First-principles data

Task: estimate the PBEsol result for ordered Ba₀.₅Sr₀.₂₅Ca₀.₂₅Se (P2/m, #10).
Answer: volume of the unit cell 249.5 Å³ and number of atoms in the cell 8

Q: What does HSE12s give for LaLi₃Al₂ (P6/mmm, #191)?
A: The volume of the conventional unit cell (6 atoms) is 127.3 Å³.

Q: What does MACE-MPA-0 (machine-learned potential) give for Ir₃NiSi₂ (Ibam, #72)?
A: The cell volume V (24 atoms) is 348.2 Å³.

Q: What does PET-OMat-S (machine-learned potential) give for W₂Mo₃ (R3̄m, #166)?
A: The unit cell volume (hexagonal axes) is 239.1 Å³ and the number of formula units Z is 3.

Task: estimate the PBEsol result for Sr4IrAu (P4/mmm).
Answer: unit-cell volume 196.0 Å³ and number of formula units Z 1

Q: What does PBEsol give for Sr₂IrZnC (P4/mmm, #123)?
A: The cell volume V (5 atoms) is 112.1 Å³.

Q: What does PET-MAD-S 1.6 (machine-learned potential) give for MgZnSSe (P4/mmm)?
A: The unit cell volume is 73.44 Å³, the number of formula units Z is 1 and the volume per atom is 18.36 Å³.

Task: estimate the HSE06 result for WCu2Zn (P4/mmm).
Answer: cell volume V (Z = 1) 53.20 Å³